First-principles data

| Crystal | Symmetry | Functional | Result |
|---|---|---|---|
| Zr$_{2}$MoC$_{2}$N | P$\bar{3}$m1 | PET-OMAD-S (machine-learned potential) | unit cell volume 68.80 Å³; number of atoms in the cell 6 |
| TlNbO$_{3}$ | R$\bar{3}$ | r2SCAN+rVV10 | unit cell volume (hexagonal axes) 496.8 Å³; number of atoms in the cell 30 |
| CsMgPO$_{4}$ | P2$_{1}$/c | r²SCAN | unit cell volume (Z = 4) 478.5 Å³ |
| NaZnP | P4/nmm | PET-OMAD-S (machine-learned potential) | unit cell volume (6 atoms) 110.2 Å³; volume per atom 18.36 Å³ |